First-principles data

Calculations on InKTe₂ (space group No. 140) with r2SCANh yield a calculated lowest direct bandgap of 2.12 eV, a bandgap calculated with spin–orbit coupling (SOC) of 1.73 eV, a density ρ of 4.84 g cm⁻³ and an energy above the lowest-energy combination of other phases of -76 meV/atom.

Calculations on ferric fluoride (FeF₃) (space group No. 148) with HSE06 yield a calculated lowest direct bandgap of 5.18 eV.

Calculations on YOsO4 (space group Pc) with HSE06 yield a calculated lowest direct bandgap of 2.20 eV, a density ρ of 7.84 g cm⁻³ and an energy above the lowest-energy combination of other phases of 68 meV/atom.

With HSE06, we obtain for AgLiS₄Y₂ (space group No. 10) a calculated lowest direct bandgap of 3.09 eV and a bandgap calculated with spin–orbit coupling (SOC) of 2.66 eV.

Calculations on B₈CuO₁₆Tb₂ (space group No. 14) with HSE06 (remark: 4f levels left out) yield a calculated lowest direct bandgap of 4.70 eV.

With HSE06, we obtain for Np₃O₁₄Rb₂Te₂ (space group No. 2) a calculated lowest direct bandgap of 3.38 eV.

With HSE06, we obtain for Cu2(PO4)F (space group C2/c) a calculated lowest direct bandgap of 3.97 eV.

With HSE06+D3, we obtain for LiS₂Sb (space group No. 148) a calculated lowest direct bandgap of 2.06 eV, a bandgap calculated with spin–orbit coupling (SOC) of 1.54 eV, a density ρ of 4.03 g cm⁻³ and an energy above the lowest-energy combination of other phases of 13 meV/atom.